Computed values

We ran DFT-r2SCAN on tetragonal CaSc₃Pd₄ (P4/mmm) and found that its product of resistivity and electron mean free path along the least favourable axis is 15.3 ×10⁻¹⁶ Ω m².
When orthorhombic Y₄IrSe₂S (Imma) is calculated with DFT-r2SCAN, the λ_dip (reflectance) is 670 nm and the reflectivity at the dip is 17 %.
When hexagonal Sc₆CoTe₂ (P6̄2m) is calculated with DFT-r2SCAN, the maximum local magnetic moment is 1.12 μ_B, the saturation magnetisation μ_0M_s is 0.00 T, the abs(P(E_F)) is 0.00 % and the energetic preference for ferromagnetism over the lowest-lying alternative ordering is -16 meV per magnetic atom.
When arsenene monolayer on a NbSe₂ electrode is calculated with r2SCAN+rVV10 with HSE06 band edges (remark: this method failed a lab check: a barrier's change between two contacts, against spectra), the Φ_Bn is 1.648 eV and the Φ_Bp is 0.457 eV.
We ran DFT-r2SCAN on tetragonal Co₂Ni₃ (I4/mmm) and found that its reflectance (λ = 450 nm) is 66 %, its reflectance (λ = 550 nm) is 64 %, its reflectance (λ = 633 nm) is 65 % and its reflectance (λ = 650 nm) is 65 %.
When conduction-band electrons in monoclinic Cu₂ZnSnTe₃Se (Cm) is calculated with HSE06 + spin-orbit coupling, the highest power factor normalised by the relaxation time at room temperature with a Seebeck coefficient of magnitude no less than 100 microvolts per K is 2.0 ×10¹⁰ W/(m K² s), the highest power factor normalised by the relaxation time at 600 K with a Seebeck coefficient of magnitude no less than 100 microvolts per K is 9.2 ×10¹⁰ W/(m K² s) and the highest power factor normalised by the relaxation time at 900 K with a Seebeck coefficient of magnitude no less than 100 microvolts per K is 20 ×10¹⁰ W/(m K² s).
We ran r2SCAN with HSE06 band edges on Sb substituting for Ge in stannite Cu₂ZnGeSe₄ (in the growth limit that most favours this defect) and found that its midgap formation energy is 1.05 eV.
When rhombohedral Sr₂YBiO₆ (R3̄) is calculated with DFT-r2SCAN, the minimum Bi–O interatomic distance is 2.10 Å, the minimum Y–O interatomic distance is 2.23 Å and the minimum Sr–O interatomic distance is 2.51 Å.
We ran HSE06 with r2SCAN's spin-orbit shift on a bilayer with PtSTe on top of InSe and found that its theoretical energy gap of InSe is 2.388 eV and its theoretical energy gap of PtSTe is 1.230 eV.
We ran DFT-r2SCAN on rhombohedral PbMgO₃ (R3̄) and found that its atomic volume is 12.2 Å3/atom.
When holes in double perovskite Ba₂InNbO₆ is calculated with r2SCAN + spin-orbit coupling, the peak τ-scaled power factor σS²/τ at room temperature is 35 ×10¹⁰ W/(m K² s), the peak τ-scaled power factor σS²/τ at 600 K is 61 ×10¹⁰ W/(m K² s) and the peak τ-scaled power factor σS²/τ at 900 K is 74 ×10¹⁰ W/(m K² s).
When monoclinic CaPdAu₁₁ (C2/m) is calculated with DFT-r2SCAN, the reflectance (λ = 450 nm) is 49 %, the reflectance (λ = 550 nm) is 55 %, the reflectance (λ = 633 nm) is 64 % and the reflectance (λ = 650 nm) is 66 %.